With r2SCAN meta-GGA, we obtain for Rb₂TiTeO₆ [#146] a phonon contribution to the Helmholtz free energy (T = 50 K) of 62 meV atom⁻¹, a phonon contribution to the Helmholtz free energy (T = 100 K) of 60 meV atom⁻¹, a phonon contribution to the Helmholtz free energy (T = 200 K) of 48 meV atom⁻¹, a phonon contribution to the Helmholtz free energy (T = 298 K) of 28 meV atom⁻¹, a phonon contribution to the Helmholtz free energy (T = 600 K) of -69 meV atom⁻¹ and a phonon contribution to the Helmholtz free energy (T = 1000 K) of -253 meV atom⁻¹.

Calculations on Na₂BO₂(OH) [#62] with r2SCAN meta-GGA yield a phonon contribution to the Helmholtz free energy (T = 50 K) of 115 meV atom⁻¹, a phonon contribution to the Helmholtz free energy (T = 100 K) of 113 meV atom⁻¹, a phonon contribution to the Helmholtz free energy (T = 200 K) of 105 meV atom⁻¹, a phonon contribution to the Helmholtz free energy (T = 298 K) of 90 meV atom⁻¹, a phonon contribution to the Helmholtz free energy (T = 600 K) of 14 meV atom⁻¹ and a phonon contribution to the Helmholtz free energy (T = 1000 K) of -134 meV atom⁻¹.

With r2SCAN meta-GGA, we obtain for LiBaZr₂F₁₁ [#87] a phonon contribution to the Helmholtz free energy (T = 50 K) of 53 meV atom⁻¹, a phonon contribution to the Helmholtz free energy (T = 100 K) of 51 meV atom⁻¹, a phonon contribution to the Helmholtz free energy (T = 200 K) of 40 meV atom⁻¹, a phonon contribution to the Helmholtz free energy (T = 298 K) of 20 meV atom⁻¹, a phonon contribution to the Helmholtz free energy (T = 600 K) of -80 meV atom⁻¹ and a phonon contribution to the Helmholtz free energy (T = 1000 K) of -269 meV atom⁻¹.

With r2SCAN meta-GGA, we obtain for NbO₂ (niobium dioxide) [#12] a phonon contribution to the Helmholtz free energy (T = 50 K) of 68 meV atom⁻¹, a phonon contribution to the Helmholtz free energy (T = 100 K) of 67 meV atom⁻¹, a phonon contribution to the Helmholtz free energy (T = 200 K) of 59 meV atom⁻¹, a phonon contribution to the Helmholtz free energy (T = 298 K) of 44 meV atom⁻¹, a phonon contribution to the Helmholtz free energy (T = 600 K) of -38 meV atom⁻¹ and a phonon contribution to the Helmholtz free energy (T = 1000 K) of -203 meV atom⁻¹.

With r2SCAN meta-GGA, we obtain for Sr₄Bi₆O₁₉ [#197] a phonon contribution to the Helmholtz free energy (T = 50 K) of 56 meV atom⁻¹, a phonon contribution to the Helmholtz free energy (T = 100 K) of 54 meV atom⁻¹, a phonon contribution to the Helmholtz free energy (T = 200 K) of 41 meV atom⁻¹, a phonon contribution to the Helmholtz free energy (T = 298 K) of 20 meV atom⁻¹, a phonon contribution to the Helmholtz free energy (T = 600 K) of -82 meV atom⁻¹ and a phonon contribution to the Helmholtz free energy (T = 1000 K) of -274 meV atom⁻¹.

Calculations on NaSrRhH6 [F-43m] with r2SCAN meta-GGA yield a phonon contribution to the Helmholtz free energy (T = 50 K) of 143 meV atom⁻¹, a phonon contribution to the Helmholtz free energy (T = 100 K) of 142 meV atom⁻¹, a phonon contribution to the Helmholtz free energy (T = 200 K) of 134 meV atom⁻¹, a phonon contribution to the Helmholtz free energy (T = 298 K) of 121 meV atom⁻¹, a phonon contribution to the Helmholtz free energy (T = 600 K) of 57 meV atom⁻¹ and a phonon contribution to the Helmholtz free energy (T = 1000 K) of -70 meV atom⁻¹.

With r2SCAN+rVV10, we obtain for Ba₅CrN₅ [#12] a phonon contribution to the Helmholtz free energy (T = 50 K) of 48 meV atom⁻¹, a phonon contribution to the Helmholtz free energy (T = 100 K) of 44 meV atom⁻¹, a phonon contribution to the Helmholtz free energy (T = 200 K) of 27 meV atom⁻¹, a phonon contribution to the Helmholtz free energy (T = 298 K) of 0.0 meV atom⁻¹, a phonon contribution to the Helmholtz free energy (T = 600 K) of -120 meV atom⁻¹ and a phonon contribution to the Helmholtz free energy (T = 1000 K) of -337 meV atom⁻¹.

Calculations on NASICON-type BaZr₄(PO₄)₆ with r2SCAN meta-GGA yield a phonon contribution to the Helmholtz free energy (T = 50 K) of 90 meV atom⁻¹, a phonon contribution to the Helmholtz free energy (T = 100 K) of 88 meV atom⁻¹, a phonon contribution to the Helmholtz free energy (T = 200 K) of 79 meV atom⁻¹, a phonon contribution to the Helmholtz free energy (T = 298 K) of 64 meV atom⁻¹, a phonon contribution to the Helmholtz free energy (T = 600 K) of -15 meV atom⁻¹ and a phonon contribution to the Helmholtz free energy (T = 1000 K) of -170 meV atom⁻¹.

With r2SCAN meta-GGA, we obtain for BaMoO4 [I41/amd] a phonon contribution to the Helmholtz free energy (T = 50 K) of 62 meV atom⁻¹, a phonon contribution to the Helmholtz free energy (T = 100 K) of 59 meV atom⁻¹, a phonon contribution to the Helmholtz free energy (T = 200 K) of 44 meV atom⁻¹, a phonon contribution to the Helmholtz free energy (T = 298 K) of 20 meV atom⁻¹, a phonon contribution to the Helmholtz free energy (T = 600 K) of -88 meV atom⁻¹ and a phonon contribution to the Helmholtz free energy (T = 1000 K) of -286 meV atom⁻¹.

With r2SCAN+rVV10, we obtain for CdAs2 [I4122] a phonon contribution to the Helmholtz free energy (T = 50 K) of 26 meV atom⁻¹, a phonon contribution to the Helmholtz free energy (T = 100 K) of 20 meV atom⁻¹, a phonon contribution to the Helmholtz free energy (T = 200 K) of -4 meV atom⁻¹, a phonon contribution to the Helmholtz free energy (T = 298 K) of -40 meV atom⁻¹, a phonon contribution to the Helmholtz free energy (T = 600 K) of -191 meV atom⁻¹ and a phonon contribution to the Helmholtz free energy (T = 1000 K) of -451 meV atom⁻¹.

With r2SCAN+U, we obtain for Li₂CrF₆ [#14] a phonon contribution to the Helmholtz free energy (T = 50 K) of 61 meV atom⁻¹, a phonon contribution to the Helmholtz free energy (T = 100 K) of 59 meV atom⁻¹, a phonon contribution to the Helmholtz free energy (T = 200 K) of 51 meV atom⁻¹, a phonon contribution to the Helmholtz free energy (T = 298 K) of 34 meV atom⁻¹, a phonon contribution to the Helmholtz free energy (T = 600 K) of -55 meV atom⁻¹ and a phonon contribution to the Helmholtz free energy (T = 1000 K) of -229 meV atom⁻¹.

With r2SCAN meta-GGA, we obtain for La₂OSe₂ [#14] a phonon contribution to the Helmholtz free energy (T = 50 K) of 29 meV atom⁻¹, a phonon contribution to the Helmholtz free energy (T = 100 K) of 25 meV atom⁻¹, a phonon contribution to the Helmholtz free energy (T = 200 K) of 4 meV atom⁻¹, a phonon contribution to the Helmholtz free energy (T = 298 K) of -28 meV atom⁻¹, a phonon contribution to the Helmholtz free energy (T = 600 K) of -169 meV atom⁻¹ and a phonon contribution to the Helmholtz free energy (T = 1000 K) of -415 meV atom⁻¹.

Calculations on Al₂V₂O₇ [#15] with r2SCAN+U yield a phonon contribution to the Helmholtz free energy (T = 50 K) of 81 meV atom⁻¹, a phonon contribution to the Helmholtz free energy (T = 100 K) of 80 meV atom⁻¹, a phonon contribution to the Helmholtz free energy (T = 200 K) of 73 meV atom⁻¹, a phonon contribution to the Helmholtz free energy (T = 298 K) of 60 meV atom⁻¹, a phonon contribution to the Helmholtz free energy (T = 600 K) of -13 meV atom⁻¹ and a phonon contribution to the Helmholtz free energy (T = 1000 K) of -162 meV atom⁻¹.

With r2SCAN+U, we obtain for LaMn₂O₅ [#55] a phonon contribution to the Helmholtz free energy (T = 50 K) of 69 meV atom⁻¹, a phonon contribution to the Helmholtz free energy (T = 100 K) of 67 meV atom⁻¹, a phonon contribution to the Helmholtz free energy (T = 200 K) of 60 meV atom⁻¹, a phonon contribution to the Helmholtz free energy (T = 298 K) of 46 meV atom⁻¹, a phonon contribution to the Helmholtz free energy (T = 600 K) of -34 meV atom⁻¹ and a phonon contribution to the Helmholtz free energy (T = 1000 K) of -196 meV atom⁻¹.

Calculations on FeB-type manganese monoboride [#62] with r2SCAN meta-GGA yield a phonon contribution to the Helmholtz free energy (T = 50 K) of 81 meV atom⁻¹, a phonon contribution to the Helmholtz free energy (T = 100 K) of 81 meV atom⁻¹, a phonon contribution to the Helmholtz free energy (T = 200 K) of 76 meV atom⁻¹, a phonon contribution to the Helmholtz free energy (T = 298 K) of 65 meV atom⁻¹, a phonon contribution to the Helmholtz free energy (T = 600 K) of 0.0 meV atom⁻¹ and a phonon contribution to the Helmholtz free energy (T = 1000 K) of -141 meV atom⁻¹.

With r2SCAN+rVV10, we obtain for MgCdTe₂ [#160] a phonon contribution to the Helmholtz free energy (T = 50 K) of 23 meV atom⁻¹, a phonon contribution to the Helmholtz free energy (T = 100 K) of 15 meV atom⁻¹, a phonon contribution to the Helmholtz free energy (T = 200 K) of -13 meV atom⁻¹, a phonon contribution to the Helmholtz free energy (T = 298 K) of -52 meV atom⁻¹, a phonon contribution to the Helmholtz free energy (T = 600 K) of -215 meV atom⁻¹ and a phonon contribution to the Helmholtz free energy (T = 1000 K) of -491 meV atom⁻¹.

Calculations on Pu(SeO₃)₂ (plutonium(IV) selenite) [#14] with r2SCAN meta-GGA yield a phonon contribution to the Helmholtz free energy (T = 50 K) of 64 meV atom⁻¹, a phonon contribution to the Helmholtz free energy (T = 100 K) of 61 meV atom⁻¹, a phonon contribution to the Helmholtz free energy (T = 200 K) of 50 meV atom⁻¹, a phonon contribution to the Helmholtz free energy (T = 298 K) of 30 meV atom⁻¹, a phonon contribution to the Helmholtz free energy (T = 600 K) of -67 meV atom⁻¹ and a phonon contribution to the Helmholtz free energy (T = 1000 K) of -250 meV atom⁻¹.

Calculations on PdGaTeO₆ [#15] with r2SCAN meta-GGA yield a phonon contribution to the Helmholtz free energy (T = 50 K) of 73 meV atom⁻¹, a phonon contribution to the Helmholtz free energy (T = 100 K) of 72 meV atom⁻¹, a phonon contribution to the Helmholtz free energy (T = 200 K) of 65 meV atom⁻¹, a phonon contribution to the Helmholtz free energy (T = 298 K) of 51 meV atom⁻¹, a phonon contribution to the Helmholtz free energy (T = 600 K) of -26 meV atom⁻¹ and a phonon contribution to the Helmholtz free energy (T = 1000 K) of -184 meV atom⁻¹.

Calculations on CaI₂·2H₂O [#12] with r2SCAN+rVV10 yield a phonon contribution to the Helmholtz free energy (T = 50 K) of 151 meV atom⁻¹, a phonon contribution to the Helmholtz free energy (T = 100 K) of 146 meV atom⁻¹, a phonon contribution to the Helmholtz free energy (T = 200 K) of 129 meV atom⁻¹, a phonon contribution to the Helmholtz free energy (T = 298 K) of 104 meV atom⁻¹, a phonon contribution to the Helmholtz free energy (T = 600 K) of -4 meV atom⁻¹ and a phonon contribution to the Helmholtz free energy (T = 1000 K) of -194 meV atom⁻¹.

Calculations on SnTeSe₄ [#10] with r2SCAN+rVV10 yield a phonon contribution to the Helmholtz free energy (T = 50 K) of 22 meV atom⁻¹, a phonon contribution to the Helmholtz free energy (T = 100 K) of 16 meV atom⁻¹, a phonon contribution to the Helmholtz free energy (T = 200 K) of -10 meV atom⁻¹, a phonon contribution to the Helmholtz free energy (T = 298 K) of -48 meV atom⁻¹, a phonon contribution to the Helmholtz free energy (T = 600 K) of -207 meV atom⁻¹ and a phonon contribution to the Helmholtz free energy (T = 1000 K) of -478 meV atom⁻¹.

With r2SCAN+rVV10, we obtain for AuIn5Te8 [C2] a phonon contribution to the Helmholtz free energy (T = 50 K) of 17 meV atom⁻¹, a phonon contribution to the Helmholtz free energy (T = 100 K) of 8 meV atom⁻¹, a phonon contribution to the Helmholtz free energy (T = 200 K) of -24 meV atom⁻¹, a phonon contribution to the Helmholtz free energy (T = 298 K) of -67 meV atom⁻¹, a phonon contribution to the Helmholtz free energy (T = 600 K) of -245 meV atom⁻¹ and a phonon contribution to the Helmholtz free energy (T = 1000 K) of -541 meV atom⁻¹.

Calculations on Rb₃Se₂S [#189] with r2SCAN+rVV10 yield a phonon contribution to the Helmholtz free energy (T = 50 K) of 17 meV atom⁻¹, a phonon contribution to the Helmholtz free energy (T = 100 K) of 9 meV atom⁻¹, a phonon contribution to the Helmholtz free energy (T = 200 K) of -23 meV atom⁻¹, a phonon contribution to the Helmholtz free energy (T = 298 K) of -67 meV atom⁻¹, a phonon contribution to the Helmholtz free energy (T = 600 K) of -245 meV atom⁻¹ and a phonon contribution to the Helmholtz free energy (T = 1000 K) of -540 meV atom⁻¹.

With r2SCAN+U, we obtain for Zn₃CoO₄ [#31] a phonon contribution to the Helmholtz free energy (T = 50 K) of 59 meV atom⁻¹, a phonon contribution to the Helmholtz free energy (T = 100 K) of 57 meV atom⁻¹, a phonon contribution to the Helmholtz free energy (T = 200 K) of 46 meV atom⁻¹, a phonon contribution to the Helmholtz free energy (T = 298 K) of 27 meV atom⁻¹, a phonon contribution to the Helmholtz free energy (T = 600 K) of -68 meV atom⁻¹ and a phonon contribution to the Helmholtz free energy (T = 1000 K) of -250 meV atom⁻¹.

With r2SCAN meta-GGA, we obtain for KSbClF₃ [#61] a phonon contribution to the Helmholtz free energy (T = 50 K) of 37 meV atom⁻¹, a phonon contribution to the Helmholtz free energy (T = 100 K) of 32 meV atom⁻¹, a phonon contribution to the Helmholtz free energy (T = 200 K) of 11 meV atom⁻¹, a phonon contribution to the Helmholtz free energy (T = 298 K) of -19 meV atom⁻¹, a phonon contribution to the Helmholtz free energy (T = 600 K) of -154 meV atom⁻¹ and a phonon contribution to the Helmholtz free energy (T = 1000 K) of -391 meV atom⁻¹.

With r2SCAN meta-GGA, we obtain for ErCoC2 [Amm2] a phonon contribution to the Helmholtz free energy (T = 50 K) of 75 meV atom⁻¹, a phonon contribution to the Helmholtz free energy (T = 100 K) of 73 meV atom⁻¹, a phonon contribution to the Helmholtz free energy (T = 200 K) of 63 meV atom⁻¹, a phonon contribution to the Helmholtz free energy (T = 298 K) of 46 meV atom⁻¹, a phonon contribution to the Helmholtz free energy (T = 600 K) of -42 meV atom⁻¹ and a phonon contribution to the Helmholtz free energy (T = 1000 K) of -212 meV atom⁻¹.

With r2SCAN+rVV10, we obtain for Ba₂Zn₂As₃ [#12] a phonon contribution to the Helmholtz free energy (T = 50 K) of 22 meV atom⁻¹, a phonon contribution to the Helmholtz free energy (T = 100 K) of 16 meV atom⁻¹, a phonon contribution to the Helmholtz free energy (T = 200 K) of -9 meV atom⁻¹, a phonon contribution to the Helmholtz free energy (T = 298 K) of -45 meV atom⁻¹, a phonon contribution to the Helmholtz free energy (T = 600 K) of -202 meV atom⁻¹ and a phonon contribution to the Helmholtz free energy (T = 1000 K) of -469 meV atom⁻¹.

With r2SCAN meta-GGA, we obtain for V₂₃C₆ [#225] a phonon contribution to the Helmholtz free energy (T = 50 K) of 57 meV atom⁻¹, a phonon contribution to the Helmholtz free energy (T = 100 K) of 56 meV atom⁻¹, a phonon contribution to the Helmholtz free energy (T = 200 K) of 48 meV atom⁻¹, a phonon contribution to the Helmholtz free energy (T = 298 K) of 31 meV atom⁻¹, a phonon contribution to the Helmholtz free energy (T = 600 K) of -59 meV atom⁻¹ and a phonon contribution to the Helmholtz free energy (T = 1000 K) of -236 meV atom⁻¹.

Calculations on La₂MgRhO₆ [#14] with r2SCAN meta-GGA yield a phonon contribution to the Helmholtz free energy (T = 50 K) of 59 meV atom⁻¹, a phonon contribution to the Helmholtz free energy (T = 100 K) of 58 meV atom⁻¹, a phonon contribution to the Helmholtz free energy (T = 200 K) of 48 meV atom⁻¹, a phonon contribution to the Helmholtz free energy (T = 298 K) of 30 meV atom⁻¹, a phonon contribution to the Helmholtz free energy (T = 600 K) of -63 meV atom⁻¹ and a phonon contribution to the Helmholtz free energy (T = 1000 K) of -242 meV atom⁻¹.

Calculations on BaWO₄ (barium tungstate) [#141] with r2SCAN meta-GGA yield a phonon contribution to the Helmholtz free energy (T = 50 K) of 62 meV atom⁻¹, a phonon contribution to the Helmholtz free energy (T = 100 K) of 58 meV atom⁻¹, a phonon contribution to the Helmholtz free energy (T = 200 K) of 42 meV atom⁻¹, a phonon contribution to the Helmholtz free energy (T = 298 K) of 17 meV atom⁻¹, a phonon contribution to the Helmholtz free energy (T = 600 K) of -94 meV atom⁻¹ and a phonon contribution to the Helmholtz free energy (T = 1000 K) of -297 meV atom⁻¹.

Calculations on BaNd2ZnO5 [I4/mcm] with r2SCAN meta-GGA yield a phonon contribution to the Helmholtz free energy (T = 50 K) of 48 meV atom⁻¹, a phonon contribution to the Helmholtz free energy (T = 100 K) of 46 meV atom⁻¹, a phonon contribution to the Helmholtz free energy (T = 200 K) of 32 meV atom⁻¹, a phonon contribution to the Helmholtz free energy (T = 298 K) of 9 meV atom⁻¹, a phonon contribution to the Helmholtz free energy (T = 600 K) of -100 meV atom⁻¹ and a phonon contribution to the Helmholtz free energy (T = 1000 K) of -302 meV atom⁻¹.

With r2SCAN meta-GGA, we obtain for K₂B₂S₇ [#15] a phonon contribution to the Helmholtz free energy (T = 50 K) of 56 meV atom⁻¹, a phonon contribution to the Helmholtz free energy (T = 100 K) of 52 meV atom⁻¹, a phonon contribution to the Helmholtz free energy (T = 200 K) of 38 meV atom⁻¹, a phonon contribution to the Helmholtz free energy (T = 298 K) of 15 meV atom⁻¹, a phonon contribution to the Helmholtz free energy (T = 600 K) of -94 meV atom⁻¹ and a phonon contribution to the Helmholtz free energy (T = 1000 K) of -294 meV atom⁻¹.

With r2SCAN+rVV10, we obtain for BiGa2AlSe6 [C2/c] a phonon contribution to the Helmholtz free energy (T = 50 K) of 28 meV atom⁻¹, a phonon contribution to the Helmholtz free energy (T = 100 K) of 22 meV atom⁻¹, a phonon contribution to the Helmholtz free energy (T = 200 K) of -2 meV atom⁻¹, a phonon contribution to the Helmholtz free energy (T = 298 K) of -37 meV atom⁻¹, a phonon contribution to the Helmholtz free energy (T = 600 K) of -186 meV atom⁻¹ and a phonon contribution to the Helmholtz free energy (T = 1000 K) of -444 meV atom⁻¹.